According to GGA-PBE, AlB3N4 (P-43m) has a V/N of 7 Å3/atom. According to r2SCAN+D4, SClF3 (P-43m) has a V/N of 22 Å3/atom. At the r²SCAN level, TiFe₂Co₄Al (P4/mmm, tetragonal) shows a V/N of 12 Å3/atom. According to GGA-PBEsol, HfZrGa (P6₃/mmc, hexagonal) has a V/N of 19 Å3/atom.